Calculated properties

C15H10CsNO4 (space group P21, monoclinic) / r²SCAN + spin-orbit coupling / valence spin splitting: 0.00 meV / conduction spin splitting: 0.00 meV
IrMnO4 (space group I41md, tetragonal) / DFT-HSE06 / theoretical band gap: 1.3 eV
Ir7Mo (space group Fm-3m, cubic) / DFT-r2SCAN / states at Fermi level with spin-orbit coupling: 0.70 per eV per atom
CuPrSb2 (space group P4/nmm, tetragonal) / DFT-r2SCAN / interband ε2 (0.5 eV): 21 / interband ε2 (0.75 eV): 23 / interband ε2 (1 eV): 17 / interband ε2 (1.25 eV): 14 / interband ε2 (1.5 eV): 15 / interband ε2 (2 eV): 16
CaCdMg2Te4 (space group I4/mmm, tetragonal) / DFT-r2SCAN / theoretical band gap: 0.7 eV
Ir3Ti4 (space group P63/m, hexagonal), neutral carbon interstitial, 28-atom cell, Ti-rich growth conditions / r²SCAN+SOC / defect formation energy: -1.3 eV
SrAg2GeS4 (space group I222), holes / r²SCAN + spin-orbit coupling (remark: The undoped crystal's own electrons and holes change the coefficient by 10 μV/K or more up to 10¹⁸ per cm³ at 900 K, and the second set's often at heavier doping and lower temperature too. Those values hang on the gap, and on giving electrons and holes the same relaxation time. r2SCAN usually makes a gap too narrow. HSE06 gives these bands a gap of 1.41 eV) / Seebeck coefficient at 600 K (doping 1e+18 per cm³): 491 μV/K / Seebeck coefficient at 600 K (doping 1e+19 per cm³): 296 μV/K / Seebeck coefficient at 600 K (doping 1e+20 per cm³): 124 μV/K
anhydrite (CaSO4) (space group Cmcm), Mg on Ca's site / r²SCAN with HSE06 band edges / zero phonon line (electron capture at charge +1): 7.05 eV / relaxation energy (electron capture at charge +1): 1.30 eV / mean phonon energy (electron capture at charge +1): 86 meV / lower bound on the Huang Rhys factor (electron capture at charge +1): 15.2 / classical barrier to nonradiative capture (electron capture at charge +1): 6.35 eV / emission peak if radiative (electron capture at charge +1): 5.75 eV